Computed values

Formula  Symmetry  System  Theory  Remark  Result
Sn$_{2}$InCo$_{3}$  P6/mmm  gap: HSE06, wavelength: 193, period: 100, width: 30, height: 150  Meep, on r2SCAN+rVV10  -  wire-grid extinction ratio at 193 nm 18.1 dB; wire-grid transmittance at 193 nm 32 %
Sr$_{5}$Si$_{2}$P  I4/mcm  gap: HSE06, wavelength: 193, period: 100, width: 30, height: 150  an index that was given by hand  with an index that was given by hand  wire-grid extinction ratio at 193 nm 2.0 dB; wire-grid transmittance at 193 nm 16 %; film's refractive index n at 193 nm 0.72; film's extinction coefficient k at 193 nm 1.31
Zr$_{2}$LiSb$_{3}$  P$\bar{4}$m2  -  Meep, on r2SCAN+rVV10  -  wire-grid extinction ratio at 193 nm 18.0 dB; wire-grid transmittance at 193 nm 31 %
pilsenite (Bi$_{4}$Te$_{3}$)  -  gap: HSE06, wavelength: 193, period: 100, width: 30, height: 150  Meep, on r2SCAN  -  wire-grid extinction ratio at 193 nm 11.8 dB; wire-grid transmittance at 193 nm 25 %
BaY2S4  Pnma  gap: HSE06, wavelength: 193, period: 100, width: 30, height: 150  an index that was given by hand  a lower bound, with an index that was given by hand  wire-grid extinction ratio at 193 nm 64.4 dB